DFT results

## tetragonal BaMg2AgGa (I4mm)
r2SCAN results
imaginary part of the interband dielectric function at 0.5 eV: 43
imaginary part of the interband dielectric function at 0.75 eV: 34
imaginary part of the interband dielectric function at 1 eV: 40
imaginary part of the interband dielectric function at 1.25 eV: 33
imaginary part of the interband dielectric function at 1.5 eV: 28
imaginary part of the interband dielectric function at 2 eV: 18